Crystal, Space group, Functional, Result
intermetallic BaRhPdBi2, P2_1/m, r2SCAN+rVV10, total DOS at the Fermi energy calculated with SOC 0.60 per eV per atom
calcium bismuth chromium oxide CaBiCr2O8, F222, r2SCAN+U, total DOS at the Fermi energy calculated with SOC 0.12 per eV per atom
intermetallic Gd3Pt, Pnma, r²SCAN, total DOS at the Fermi energy calculated with SOC 0.89 per eV per atom
intermetallic Sc2RuPt, Fm-3m, r²SCAN, total DOS at the Fermi energy calculated with SOC 0.22 per eV per atom; atomisation energy per atom including spin-orbit effects 5.83 eV atom⁻¹